r2SCAN predicts that GaNb3O9 (Pmc21) has an energy spacing of the two uppermost valence bands of 0.00 eV.
r2SCAN gives LaNb3O9 (P2_1/m, no. 11) an energy spacing of the two uppermost valence bands of 0.00 eV.
r2SCAN+rVV10 predicts that PbZnCl4 (I41/amd) has an energy spacing of the two uppermost valence bands of 0.00 eV.
r2SCAN predicts that AgBiF6Pb (P-31c, no. 163) has an energy spacing of the two uppermost valence bands of 0.00 eV.
r2SCAN gives Ca5CdO6 (C2/m, no. 12) an energy spacing of the two uppermost valence bands of 0.00 eV.
r2SCAN+rVV10 gives Br2FGeRb (P2_1/m, no. 11) an energy spacing of the two uppermost valence bands of 0.00 eV.
r2SCAN+rVV10 predicts that C4H12Cl4S2Sn (P2_1/c, no. 14) has an energy spacing of the two uppermost valence bands of 0.11 eV.
r2SCAN+rVV10 predicts that Br6SnTlTm (P312, no. 149) has an energy spacing of the two uppermost valence bands of 0.82 eV.